First-principles data

When NiIr₂ (Immm, No. 71) is calculated with r2SCAN, the minimum optical phonon frequency ω_min at the Γ point (imaginary modes negative) is 149.5 cm⁻¹, the α_V/3 (300 K) is 7.337 ×10⁻⁶ K⁻¹, the macroscopic Grüneisen parameter at room temperature is 2.339, the C_p at room temperature is 74.25 J/(mol K) and the S_298.15 is 100.38 J/(mol K).

When PtCu₃ (Pm3̄m, No. 221) is calculated with PET-OMAD-S (machine-learned potential), the minimum optical phonon frequency ω_min at the Γ point (imaginary modes negative) is 134.4 cm⁻¹, the α_V/3 (300 K) is 13.70 ×10⁻⁶ K⁻¹, the macroscopic Grüneisen parameter at room temperature is 2.373, the C_p at room temperature is 97.64 J/(mol K) and the S_298.15 is 139.68 J/(mol K).

When NbPtGa (F-43m) is calculated with r2SCAN, the minimum optical phonon frequency ω_min at the Γ point (imaginary modes negative) is 188.6 cm⁻¹, the α_V/3 (300 K) is 6.218 ×10⁻⁶ K⁻¹, the macroscopic Grüneisen parameter at room temperature is 1.598, the C_p at room temperature is 70.92 J/(mol K) and the S_298.15 is 95.46 J/(mol K).

When CaMg₃O₄ (Pmmm, No. 47) is calculated with PBEsol, the minimum optical phonon frequency ω_min at the Γ point (imaginary modes negative) is 156.6 cm⁻¹, the α_V/3 (300 K) is 12.58 ×10⁻⁶ K⁻¹, the macroscopic Grüneisen parameter at room temperature is 1.757, the C_p at room temperature is 160.16 J/(mol K) and the S_298.15 is 133.60 J/(mol K).

We ran PBEsol on GaMg₃N (Pm3̄m, No. 221) and found that its minimum optical phonon frequency ω_min at the Γ point (imaginary modes negative) is 158.4 cm⁻¹, its α_V/3 (300 K) is 14.20 ×10⁻⁶ K⁻¹, its macroscopic Grüneisen parameter at room temperature is 1.416, its C_p at room temperature is 111.40 J/(mol K) and its S_298.15 is 128.40 J/(mol K).

We ran PET-OMAD-S (machine-learned potential) on CSi₅ (P2/m, No. 10) and found that its minimum optical phonon frequency ω_min at the Γ point (imaginary modes negative) is 95.81 cm⁻¹, its α_V/3 (300 K) is 1.321 ×10⁻⁶ K⁻¹, its macroscopic Grüneisen parameter at room temperature is 0.223, its C_p at room temperature is 112.80 J/(mol K) and its S_298.15 is 108.42 J/(mol K).

We ran r2SCAN on AuCsS (Cmcm, No. 63) and found that its minimum optical phonon frequency ω_min at the Γ point (imaginary modes negative) is 26.52 cm⁻¹, its α_V/3 (300 K) is 32.15 ×10⁻⁶ K⁻¹, its macroscopic Grüneisen parameter at room temperature is 1.295, its C_p at room temperature is 73.86 J/(mol K) and its S_298.15 is 145.44 J/(mol K).

We ran PET-OMAD-S (machine-learned potential) on RuVAs (F4̄3m, No. 216) and found that its minimum optical phonon frequency ω_min at the Γ point (imaginary modes negative) is 216.6 cm⁻¹, its α_V/3 (300 K) is 8.241 ×10⁻⁶ K⁻¹, its macroscopic Grüneisen parameter at room temperature is 1.905, its C_p at room temperature is 69.51 J/(mol K) and its S_298.15 is 83.85 J/(mol K).

When Sr₂OTe (P4/nmm, No. 129) is calculated with r2SCAN, the minimum optical phonon frequency ω_min at the Γ point (imaginary modes negative) is 49.28 cm⁻¹, the α_V/3 (300 K) is 12.99 ×10⁻⁶ K⁻¹, the linear thermal expansion coefficient perpendicular to the c axis at room temperature is 13.10 ×10⁻⁶ K⁻¹, the linear thermal expansivity along c at room temperature is 12.78 ×10⁻⁶ K⁻¹, the macroscopic Grüneisen parameter at room temperature is 1.296 and the C_p at room temperature is 94.52 J/(mol K).

When ZrTe (P4/nmm) is calculated with r2SCAN, the minimum optical phonon frequency ω_min at the Γ point (imaginary modes negative) is 53.44 cm⁻¹, the α_V/3 (300 K) is 16.01 ×10⁻⁶ K⁻¹, the linear thermal expansion coefficient perpendicular to the c axis at room temperature is 9.104 ×10⁻⁶ K⁻¹, the linear thermal expansivity along c at room temperature is 29.83 ×10⁻⁶ K⁻¹, the macroscopic Grüneisen parameter at room temperature is 0.786 and the C_p at room temperature is 48.46 J/(mol K).

When Ga₂Ir (Fm3̄m, No. 225) is calculated with r2SCAN, the minimum optical phonon frequency ω_min at the Γ point (imaginary modes negative) is 168.7 cm⁻¹, the α_V/3 (300 K) is 8.123 ×10⁻⁶ K⁻¹, the macroscopic Grüneisen parameter at room temperature is 1.587, the C_p at room temperature is 73.32 J/(mol K) and the S_298.15 is 114.45 J/(mol K).

We ran PBEsol on AlGa₂In₂As₅ (I4̄m2, No. 119) and found that its minimum optical phonon frequency ω_min at the Γ point (imaginary modes negative) is 46.47 cm⁻¹, its α_V/3 (300 K) is 4.516 ×10⁻⁶ K⁻¹, its macroscopic Grüneisen parameter at room temperature is 0.555, its C_p at room temperature is 233.2 J/(mol K) and its S_298.15 is 352.6 J/(mol K).